DFT results

When CaAgSeCl (space group R-3m) (+3% biaxial strain in the (0001) plane, other dimensions held) is calculated with rVV10, the lowest zone-centre optic mode frequency (negative when imaginary) is 41.64 cm⁻¹.